Computed values

AuIrZr2 (P4/mmm, #123) by r2SCAN → Fermi-level DOS including spin-orbit effects 0.88 per eV per atom
ScIr5 (Cmmm) by r2SCAN → Fermi-level DOS including spin-orbit effects 0.77 per eV per atom, SOC-corrected cohesive energy 6.42 eV/atom
3R-Ta2CS2 by r²SCAN+rVV10 → Fermi-level DOS including spin-orbit effects 0.28 per eV per atom, SOC-corrected cohesive energy 7.00 eV/atom
Sn6Ru4Y (I-42m, #121) by r2SCAN → Fermi-level DOS including spin-orbit effects 0.64 per eV per atom
In2Au4MgLa (R-3m, #166) by r2SCAN → Fermi-level DOS including spin-orbit effects 0.37 per eV per atom
Sc6As3TeS2 (C2/m, #12) by r2SCAN → Fermi-level DOS including spin-orbit effects 0.39 per eV per atom
fluorite-type Sn2Pt by r2SCAN → Fermi-level DOS including spin-orbit effects 0.32 per eV per atom
Ir2FeCr (P4/mmm, #123) by r2SCAN → Fermi-level DOS including spin-orbit effects 0.50 per eV per atom, SOC-corrected cohesive energy 5.46 eV/atom
GaAu2Sr2 (C2/c, #15) by r2SCAN → Fermi-level DOS including spin-orbit effects 0.62 per eV per atom
Ce2FeIr3Si4 (P-4m2) by r2SCAN → Fermi-level DOS including spin-orbit effects 0.48 per eV per atom
Fe3Pt12Zn (P4/mmm) by r2SCAN → Fermi-level DOS including spin-orbit effects 0.77 per eV per atom, SOC-corrected cohesive energy 5.12 eV/atom
TbPtIn (P-62m) by r2SCAN → Fermi-level DOS including spin-orbit effects 0.75 per eV per atom
NpPS (Cm) by r2SCAN → Fermi-level DOS including spin-orbit effects 0.22 per eV per atom
Sn2Ni2HfSc (P3m1, #156) by r2SCAN → Fermi-level DOS including spin-orbit effects 0.65 per eV per atom
Ir4Fe3W (C2/m, #12) by r2SCAN → Fermi-level DOS including spin-orbit effects 0.63 per eV per atom, SOC-corrected cohesive energy 6.04 eV/atom
SrAu5In2 (Immm) by r2SCAN → Fermi-level DOS including spin-orbit effects 0.31 per eV per atom
Pb3Au2Ca3 (P-62m, #189) by r2SCAN → Fermi-level DOS including spin-orbit effects 0.43 per eV per atom
PbHgNa2 (Cmcm, #63) by r2SCAN → Fermi-level DOS including spin-orbit effects 0.18 per eV per atom
AsTe2 (P-3m1, #164) by r²SCAN+rVV10 → Fermi-level DOS including spin-orbit effects 0.55 per eV per atom
Au3PtLa4 (Pmm2, #25) by r2SCAN → Fermi-level DOS including spin-orbit effects 0.76 per eV per atom
Ti2WSn (P4/mmm) by r2SCAN → Fermi-level DOS including spin-orbit effects 0.59 per eV per atom
ErIrGe (Pnma) by r2SCAN → Fermi-level DOS including spin-orbit effects 0.30 per eV per atom
BiGa4 (Imma, #74) by r2SCAN → Fermi-level DOS including spin-orbit effects 0.36 per eV per atom
InPo (R3m, #160) by r²SCAN+rVV10 → Fermi-level DOS including spin-orbit effects 0.018 per eV per atom
BiPd2Y2 (P4/mbm, #127) by r2SCAN → Fermi-level DOS including spin-orbit effects 0.64 per eV per atom
CaAc2InN (P4/mmm) by r²SCAN+rVV10 → Fermi-level DOS including spin-orbit effects 0.18 per eV per atom
Ni7SbP2 (I4/mmm) by r2SCAN → Fermi-level DOS including spin-orbit effects 0.62 per eV per atom
TbPd2Sn (Fm-3m) by r2SCAN → Fermi-level DOS including spin-orbit effects 0.49 per eV per atom
La3CTe (Pnma, #62) by r²SCAN+rVV10 → Fermi-level DOS including spin-orbit effects 0.40 per eV per atom
IrTa2S6 (C2/m, #12) by r²SCAN+rVV10 → Fermi-level DOS including spin-orbit effects 0.14 per eV per atom, SOC-corrected cohesive energy 5.51 eV/atom
Ir2MgSi (Fm-3m, #225) by r2SCAN → Fermi-level DOS including spin-orbit effects 0.24 per eV per atom, SOC-corrected cohesive energy 5.35 eV/atom
CsTlPo2 (I4/mcm) by r²SCAN+rVV10 → Fermi-level DOS including spin-orbit effects 0.09 per eV per atom